First-principles data

NbVF6 (space group P-1) by r2SCANh -> band gap calculated with the r2SCANh hybrid functional 1.36 eV, E_g,dir − E_g (r2SCANh) 0.06 eV